Within HSE06 with spin-orbit coupling, tetragonal CsPbHgF₃ (P4mm) is found to have a HSE06 lowest direct band gap minus fundamental band gap, both including spin–orbit coupling of 0.78 eV.